Simulation summary

- CeLiGe (space group P63/mmc): DFT (PBEsol) unit cell volume 122.1 Å³, number of formula units Z 2, volume per atom 20.35 Å³